At the PBEsol+U+D3(BJ) level, double perovskite cesium sodium scandium chloride shows a unit cell volume (Z = 4) of 1074 Å³.
According to PBEsol, Sr3MgO4 in Cmmm, no. 65 has a unit cell volume of 241.1 Å³ and a number of formula units Z of 2.
At the B3LYP level, Pt2Al3 in P-3m1, no. 164 shows a unit cell volume of 82.05 Å³ and a number of formula units Z of 1.
At the PET-OMAD-S (machine-learned potential) level, Zr4PtCu in I422, no. 97 shows a unit cell volume (12 atoms) of 227.2 Å³ and a volume per atom of 18.93 Å³.
At the LDA level, MnIrSi in Pnma, no. 62 shows a unit cell volume (Z = 4) of 156.8 Å³.
According to LDA, r-BS in R-3m has a unit cell volume (hexagonal axes, Z = 6) of 156.0 Å³.
At the HSE06 level, CuAu2AsSe4 in I-42m, no. 121 shows a unit cell volume of 388.4 Å³, a number of formula units Z of 2 and a volume per atom of 24.28 Å³.
According to MACE-MPA-0 (machine-learned potential), Ni3Cu2Ag3Sn4 in P2/m, no. 10 has a unit cell volume of 213.9 Å³ and a number of formula units Z of 1.